Calculated properties

With WC, we obtain for In2O in Pn-3m a cell volume of 132.1 Å³ and a number of atoms in the cell of 6. Calculations on Mg10Li4Na2O13 in R-3m with r2SCAN+rVV10 yield a cell volume (hexagonal axes, 87 atoms) of 860.4 Å³. Calculations on TiNbAu in P4/nmm with DFT-PBEsol yield a cell volume (6 atoms) of 100.6 Å³ and a volume per atom of 16.77 Å³. With DFT (LDA), we obtain for Al4Co3Sc in Im-3m a cell volume (Z = 2) of 201.8 Å³.